DFT results

We ran r²SCAN+D3 on CsCl-type LuPd (Pm-3m) and found that its cell volume is 39.14 Å³ and its number of atoms in the cell is 2.